Calculated properties

ZnGeN2 (P2_1/c, #14) was studied in DFT (PBE), where its unit cell volume (16 atoms) equals 198.1 Å³. Within PET-OMat-S (machine-learned potential), ordered Sn0.125Ge0.8125Si0.0625 (P3m1, #156) is found to have a unit cell volume (16 atoms) of 403.3 Å³. Hg4CdTe5 (Imm2, #44) was studied in Stillinger-Weber (force field), where its cell volume V equals 675.1 Å³, its number of formula units Z equals 2 and its volume per atom equals 33.75 Å³. In2Tl2IClBr2 (P4mm, #99) was studied in DFT (PBEsol), where its cell volume equals 246.1 Å³ and its number of formula units Z equals 1. Within MACE-MPA-0 (machine-learned potential), CdBeSi2As4 (I-4, #82) is found to have a volume of the conventional unit cell (Z = 2) of 354.6 Å³ and a volume per atom of 22.16 Å³. CdYCsSe3 (Cmcm, #63) was studied in DFT-LDA, where its volume of the conventional unit cell equals 697.2 Å³ and its number of formula units Z equals 4. Au3Li3H4F2 (Cm, #8) was studied in PET-MAD-S 1.6 (machine-learned potential), where its unit cell volume equals 272.6 Å³, its number of atoms in the cell equals 24 and its volume per atom equals 11.36 Å³. TiMg4SiO8 (P3m1, #156) was studied in SevenNet-l3i5 (machine-learned potential), where its conventional cell volume (14 atoms) equals 156.9 Å³.